Formula & Symmetry & Case & Theory & Result \\
\hline
α-zirconium monosilicide & Pnma, #62 & temperature: 600 K & r2SCAN & 3rd-order/2nd-order force ratio in percent for thermal displacements with classical statistics 18; percent of heat-carrying phonon scattering due to four-phonon processes 4; coherence contribution to lattice thermal conductivity in percent 1 \\
tetragonal Sr$_2$Cu$_3$O$_4$Br$_2$ & I4/mmm, #139 & temperature: 300 K & r2SCAN & 3rd-order/2nd-order force ratio in percent for thermal displacements with classical statistics 20; percent of heat-carrying phonon scattering due to four-phonon processes 10; coherence contribution to lattice thermal conductivity in percent 7 \\
orthorhombic InAlS$_3$ & Cmc2$_1$, #36 & temperature: 600 K & r2SCAN+rVV10 & 3rd-order/2nd-order force ratio in percent for thermal displacements with classical statistics 23; percent of heat-carrying phonon scattering due to four-phonon processes 14; coherence contribution to lattice thermal conductivity in percent 16 \\
clinopyroxene CaZnGe$_2$O$_6$ & C2/c, #15 & temperature: 600 K & r2SCAN & 3rd-order/2nd-order force ratio in percent for thermal displacements with classical statistics 22; percent of heat-carrying phonon scattering due to four-phonon processes 14; coherence contribution to lattice thermal conductivity in percent 31 \\
orthorhombic Zr$_3$O$_3$N$_2$ & Cmcm, #63 & temperature: 300 K & r2SCAN & 3rd-order/2nd-order force ratio in percent for thermal displacements with classical statistics 12; percent of heat-carrying phonon scattering due to four-phonon processes 5; coherence contribution to lattice thermal conductivity in percent 3 \\
Ag3FeV2O8 & C2/c & at 300 K & r2SCAN+U & 3rd-order/2nd-order force ratio in percent for thermal displacements with classical statistics 17; percent of heat-carrying phonon scattering due to four-phonon processes 12; coherence contribution to lattice thermal conductivity in percent 50 \\
MgB9N & R-3m & at 600 K & r2SCAN & 3rd-order/2nd-order force ratio in percent for thermal displacements with classical statistics 16; percent of heat-carrying phonon scattering due to four-phonon processes 10; coherence contribution to lattice thermal conductivity in percent 17 \\
rhombohedral GaAlSbAs & R3m, #160 & temperature: 300 K & r2SCAN+rVV10 & 3rd-order/2nd-order force ratio in percent for thermal displacements with classical statistics 16; percent of heat-carrying phonon scattering due to four-phonon processes 13; coherence contribution to lattice thermal conductivity in percent 0.00 \\
rhombohedral CuGeAsS & R3m, #160 & temperature: 300 K & r2SCAN & 3rd-order/2nd-order force ratio in percent for thermal displacements with classical statistics 18; percent of heat-carrying phonon scattering due to four-phonon processes 14; coherence contribution to lattice thermal conductivity in percent 1 \\
Zr2RuPdSb2 & I-42d & at 600 K & r2SCAN & 3rd-order/2nd-order force ratio in percent for thermal displacements with classical statistics 18; percent of heat-carrying phonon scattering due to four-phonon processes 8; coherence contribution to lattice thermal conductivity in percent 6 \\
Mg5VO6 & C2/m & at 600 K & r2SCAN+U & 3rd-order/2nd-order force ratio in percent for thermal displacements with classical statistics 18; percent of heat-carrying phonon scattering due to four-phonon processes 13 \\
orthorhombic indium tellurate (In$_2$TeO$_6$) & Pnnm, #58 & temperature: 300 K & r2SCAN & 3rd-order/2nd-order force ratio in percent for thermal displacements with classical statistics 13; percent of heat-carrying phonon scattering due to four-phonon processes 4; coherence contribution to lattice thermal conductivity in percent 2 \\
monoclinic Sr$_2$HoNbO$_6$ & P2$_1$/c, #14 & temperature: 600 K & r2SCAN & 3rd-order/2nd-order force ratio in percent for thermal displacements with classical statistics 21; percent of heat-carrying phonon scattering due to four-phonon processes 19; coherence contribution to lattice thermal conductivity in percent 38 \\
tetragonal CrSnVO$_6$ & P4$_2$nm, #102 & temperature: 300 K & r2SCAN+U & 3rd-order/2nd-order force ratio in percent for thermal displacements with classical statistics 14; percent of heat-carrying phonon scattering due to four-phonon processes 5; coherence contribution to lattice thermal conductivity in percent 8 \\
triclinic vanadium trichloride (VCl$_3$) & P$\bar{1}$, #2 & temperature: 600 K & r2SCAN+U+rVV10 & 3rd-order/2nd-order force ratio in percent for thermal displacements with classical statistics 27; percent of heat-carrying phonon scattering due to four-phonon processes 17; coherence contribution to lattice thermal conductivity in percent 11 \\
hexagonal strontium sulphate (SrSO$_4$) & P6$_4$22, #181 & temperature: 600 K & r2SCAN & 3rd-order/2nd-order force ratio in percent for thermal displacements with classical statistics 18 \\
Sr5Ca3Te8 & R-3m & at 600 K & r2SCAN+rVV10 & 3rd-order/2nd-order force ratio in percent for thermal displacements with classical statistics 28; percent of heat-carrying phonon scattering due to four-phonon processes 18 \\
tetragonal KAlTe$_2$ & I4/mcm, #140 & temperature: 300 K & r2SCAN+rVV10 & 3rd-order/2nd-order force ratio in percent for thermal displacements with classical statistics 21; percent of heat-carrying phonon scattering due to four-phonon processes 19; coherence contribution to lattice thermal conductivity in percent 3 \\
orthorhombic Bi$_{12}$FeO$_{20}$ & I222, #23 & temperature: 300 K & r2SCAN+U & 3rd-order/2nd-order force ratio in percent for thermal displacements with classical statistics 16; percent of heat-carrying phonon scattering due to four-phonon processes 25; coherence contribution to lattice thermal conductivity in percent 64 \\
monoclinic MnZrSe$_3$ & P2$_1$/m, #11 & temperature: 300 K & r2SCAN+rVV10 & 3rd-order/2nd-order force ratio in percent for thermal displacements with classical statistics 20; percent of heat-carrying phonon scattering due to four-phonon processes 13; coherence contribution to lattice thermal conductivity in percent 11 \\
AgZn2GaSe4 & Pm & at 300 K & r2SCAN & 3rd-order/2nd-order force ratio in percent for thermal displacements with classical statistics 22; percent of heat-carrying phonon scattering due to four-phonon processes 23; coherence contribution to lattice thermal conductivity in percent 8 \\
monoclinic BaNiNpO$_6$ & C2, #5 & temperature: 300 K & r2SCAN+U & 3rd-order/2nd-order force ratio in percent for thermal displacements with classical statistics 15; percent of heat-carrying phonon scattering due to four-phonon processes 7; coherence contribution to lattice thermal conductivity in percent 6 \\
half-Heusler HfNiSi & - & temperature: 300 K & r2SCAN & 3rd-order/2nd-order force ratio in percent for thermal displacements with classical statistics 11; percent of heat-carrying phonon scattering due to four-phonon processes 3; coherence contribution to lattice thermal conductivity in percent 0.00 \\
Ca2HfTiO6 & P21/c & at 600 K & r2SCAN & 3rd-order/2nd-order force ratio in percent for thermal displacements with classical statistics 21; percent of heat-carrying phonon scattering due to four-phonon processes 14; coherence contribution to lattice thermal conductivity in percent 36 \\
orthorhombic Ca$_2$HfS$_4$ & Cmmm, #65 & temperature: 300 K & r2SCAN & 3rd-order/2nd-order force ratio in percent for thermal displacements with classical statistics 19; percent of heat-carrying phonon scattering due to four-phonon processes 5; coherence contribution to lattice thermal conductivity in percent 3 \\
orthorhombic K$_2$GeAs$_2$ & Ibam, #72 & temperature: 300 K & r2SCAN+rVV10 & 3rd-order/2nd-order force ratio in percent for thermal displacements with classical statistics 22; percent of heat-carrying phonon scattering due to four-phonon processes 12; coherence contribution to lattice thermal conductivity in percent 7 \\
tetragonal BaNb$_7$O$_9$ & P4/mmm, #123 & temperature: 600 K & r2SCAN & 3rd-order/2nd-order force ratio in percent for thermal displacements with classical statistics 20; percent of heat-carrying phonon scattering due to four-phonon processes 16; coherence contribution to lattice thermal conductivity in percent 6 \\
tetragonal CuGa$_5$Se$_8$ & P$\bar{4}$2m, #111 & temperature: 600 K & r2SCAN & 3rd-order/2nd-order force ratio in percent for thermal displacements with classical statistics 26; percent of heat-carrying phonon scattering due to four-phonon processes 17; coherence contribution to lattice thermal conductivity in percent 6 \\
brownmillerite C2A & - & temperature: 300 K & r2SCAN & 3rd-order/2nd-order force ratio in percent for thermal displacements with classical statistics 14; percent of heat-carrying phonon scattering due to four-phonon processes 10; coherence contribution to lattice thermal conductivity in percent 16 \\
CoNiSi4 & P4/mmm & at 300 K & r2SCAN & 3rd-order/2nd-order force ratio in percent for thermal displacements with classical statistics 15; percent of heat-carrying phonon scattering due to four-phonon processes 5; coherence contribution to lattice thermal conductivity in percent 1 \\
orthorhombic MgZrN$_2$ & Pnma, #62 & temperature: 300 K & r2SCAN & 3rd-order/2nd-order force ratio in percent for thermal displacements with classical statistics 13; percent of heat-carrying phonon scattering due to four-phonon processes 3; coherence contribution to lattice thermal conductivity in percent 2 \\
monoclinic RbBS$_3$ & P2$_1$/c, #14 & temperature: 600 K & r2SCAN & 3rd-order/2nd-order force ratio in percent for thermal displacements with classical statistics 23; percent of heat-carrying phonon scattering due to four-phonon processes 23; coherence contribution to lattice thermal conductivity in percent 34 \\